Simulation summary

According to r2SCAN, α-BeSO₄ has a total magnetization of 0.00 μB per formula unit.
At the r2SCAN+rVV10 level, trigonal silver fulminate (AgCNO) shows a total magnetization of 0.00 μB per formula unit.
According to PBEsol, Gd3ScO in Pm-3m (remark: not the ground state) has a total magnetization of 21.58 μB per formula unit.
According to MVS, CeSH in #194 has a total magnetization of 0.98 μB per formula unit.
At the r2SCAN+U level, Mg7CrMo16O32 in I222 (remark: the magnetic order is undecided) shows a total magnetization of 0.00 μB per formula unit.
At the r2SCAN level, Hf3GeO8 in I-42m shows a total magnetization of 0.00 μB per formula unit.
According to LDA, LiMn4O8 in R-3m (remark: another spin order may be lower) has a total magnetization of 11.00 μB per formula unit.
At the HSE06+D3 level, ZnCl₂ in #164 shows a total magnetization of 0.00 μB per formula unit.
At the PBE+U level, La₄NiCo₂O₁₀ in #139 (remark: another spin order may be lower) shows a total magnetization of 2.01 μB per formula unit.
At the r2SCAN level, H₈Fe₃P₂O₁₂ in #14 (remark: other calculations of this phase find no net moment) shows a total magnetization of 12.0 μB per formula unit.
At the PBE level, NaInO₂ in #122 shows a total magnetization of 0.00 μB per formula unit.
According to r2SCAN+rVV10, TmSbTe in #129 (remark: 4f moments left out) has a total magnetization of 0.00 μB per formula unit.
According to r2SCAN+rVV10, LaBiS in #129 has a total magnetization of 0.00 μB per formula unit.
According to r2SCAN+rVV10, Zr2Sb2H in C2/m has a total magnetization of 0.00 μB per formula unit.
According to PBE, Cu2CoSn in Cmcm (remark: doubtful) has a total magnetization of 0.36 μB per formula unit.
At the r2SCAN level, K₂CdSiO₄ in #82 shows a total magnetization of 0.00 μB per formula unit.